Computed values

crystal	symmetry	system	functional	remark	total magnetic moment per atom [μB/atom]
GaAl3Fe6Re6	Fmm2	-	r²SCAN	-	0.99
orthorhombic SnTi3	-	-	r²SCAN	-	0.00
FeGeAsO	Pmc2_1	-	r²SCAN	-	0.00
TaTi3	Pmm2	-	r²SCAN	-	0.07
Be2GeON2	P-4m2	-	r²SCAN	-	0.00
AgBi2PdO6	R3	-	r²SCAN	-	0.10
Pd2Am	Fd-3m	-	r²SCAN	-	2.34
TaPr3O4Br6	P6_3/m	-	r2SCAN+rVV10	4f moments left out	0.00
NiMn3Lu2Si4	C222	-	GGA-PBEsol	-	0.44
Ge5As4P25	P1	-	r2SCAN+rVV10	-	0.00
InCu2Ti2	P4/mbm	-	r²SCAN	-	0.00
LiSbO3	Pnna	-	r²SCAN	-	0.00
MnMgBaF7	P2_1/c	-	r2SCAN+U	-	0.40
Rh4MgSc2Ge3	P-4m2	-	r²SCAN	-	0.00
IrK2F6	P-3m1	-	r²SCAN	-	0.00
Ag2AuNi	R3m	-	HSE	doubtful	0.25
Ti2ZnO	P63/mmc	-	r2SCAN+rVV10	-	0.00
NbTi2PbO6	Fm-3m	under an applied pressure of 8 GPa	WC	doubtful: a missing or small moment may come from starting with too little spin, or none	0.00
Pd13Se2	P-1	-	r²SCAN	-	0.00
Mn3Ca2O8	C2/m	-	r²SCAN	not the ground state	0.69
PdCd6	Cmcm	-	r²SCAN	-	0.00
CoCu6	Fmmm	-	GGA-PBEsol	-	0.22
Rb2TeS4	C2/m	-	r2SCAN+rVV10	-	0.00
MnTbO3	Pnma	-	vdW-DF-cx	in its own antiferromagnetic order; 4f moments left out	0.00